Simulation summary

| Formula | Symmetry | Theory | Absolute entropy at 298.15 K [J/(mol K)] |
|---|---|---|---|
| As2 Cd2 Sr1 | P-3m1, no. 164 | PET-OMAD-S (machine-learned potential) | 209.95 |